When the GdSi$_{2}$/Si(001) metal-semiconductor junction, with La segregation is calculated with r2SCAN with HSE06 band edges (remark: this method failed its lab check; 4f levels left out), the E$_{c}$ − E$_{F}$ at the interface is 0.45 eV and the E$_{F}$ − E$_{v}$ at the interface is 0.67 eV. We ran r²SCAN on Ca2Sn4Se3S3 (space group P2/c) (2 + 2 superlattice) and found that its ΔE$_{f}$ is -1.03 eV atom⁻¹. We ran r2SCAN with HSE06 band edges on the point defect N$_\text{O}$ in pyrite-type zinc peroxide (in equilibrium with the phases into which the crystal would decompose) and found that its defect formation energy of the +1 charge state for E$_{F}$ at the valence band edge is 2.59 eV, its defect formation energy of the 0 charge state for E$_{F}$ at the valence band edge is 3.36 eV and its defect formation energy of the -1 charge state for E$_{F}$ at the valence band edge is 5.45 eV. We ran r²SCAN on Fr$_{2}$K(CO$_{3}$)$_{2}$ (space group C2/m, no. 12) and found that its free-carrier plasma energy without interband screening is 0.36 eV, its smallest principal Drude plasma energy ħω_p is 0.28 eV, its lowest bulk plasmon energy is 0.29 eV, its onset of interband transitions is 1.34 eV, its transparency bandwidth above the plasmon resonance is 1.05 eV and its solar absorptance of an opaque sample is 92 %. When the nickel manganese chromium oxide NiMnCr$_{2}$O$_{6}$ (space group R3, no. 146) (at 300 K) is calculated with r2SCAN+U, the intragrain lattice thermal conductivity along a for a grain size of 100 nm is 13 W/m·K, the b-axis κ$_{ph}$ within one 100 nm crystallite is 13 W/m·K and the c-axis lattice thermal conductivity of a single 100 nm grain is 13 W/m·K. When Y3ScS6 (space group P21/m) (at 300 K) is calculated with r²SCAN, the size of cubic forces relative to harmonic forces in per cent for classical thermal motion is 16, the percent of heat-carrying phonon scattering due to four-phonon processes is 4 and the coherences' conductivity κ$_{C}$ as a percentage of total lattice thermal conductivity is 9. When MgSc$_{2}$GeO$_{6}$ (space group R3, no. 146) is calculated with SevenNet-0+D3(BJ) (machine-learned potential) (remark: without LO-TO splitting), the highest optical phonon frequency at Γ is 655 cm^-1. We ran HSE on the rubidium lead chloride Rb$_{2}$PbCl$_{4}$ (space group C2/m, no. 12) (remark: doubtful: it relaxed to a cell whose proportions differ from the given one's by over 8%) and found that its calculated band gap is 4.35 eV.